DFT results

Task: estimate the r²SCAN result for Hf₄Ag₃ (#139).
Answer: volumetric mass density 12.39 g/cm3, ΔE vs. competing phases 18 meV/atom, cohesive energy 4.96 eV atom⁻¹ and electronic density of states at the Fermi level N(E_F) 0.52 per eV per atom

Task: estimate the r²SCAN result for Pd₂PbBi (#187).
Answer: volumetric mass density 11.72 g/cm3, cohesive energy 3.62 eV atom⁻¹ and electronic density of states at the Fermi level N(E_F) 0.49 per eV per atom

Q: What does r2SCAN+rVV10 give for GeSbI2 (P-3m1)?
A: The volumetric mass density is 5.24 g/cm3, the ΔE vs. competing phases is 41 meV/atom and the cohesive energy is 2.65 eV atom⁻¹.

Task: estimate the r²SCAN result for NpAl₄ (#74).
Answer: volumetric mass density 6.02 g/cm3 and cohesive energy 4.05 eV atom⁻¹
When it is measured, the density is 6.037 g/cm³ (X-ray density).

Task: estimate the r²SCAN result for Sr2OsO5 (C2/c).
Answer: volumetric mass density 6.64 g/cm3, ΔE vs. competing phases 148 meV/atom and cohesive energy 5.36 eV atom⁻¹

Q: What does GGA-PBEsol give for ScAlP₂ (#156)?
A: The volumetric mass density is 2.423 g/cm3, the ⟨d_NN⟩ is 2.412 Å, the lattice constant a is 4.002 Å, the unit-cell parameter c is 6.616 Å and the mean P-site bond distance (CN = 4) is 2.462 Å.

Task: estimate the r2SCAN+U result for LiVO2 (Cm) (no spin).
Answer: volumetric mass density 4.44 g/cm3
In experiments on LiVO2 (R-3m), the density is 4.4 g/cm³.

Q: What does r²SCAN give for TaBS₄ (#88)?
A: The volumetric mass density is 5.65 g/cm3, the ΔE vs. competing phases is 307 meV/atom and the cohesive energy is 4.85 eV atom⁻¹.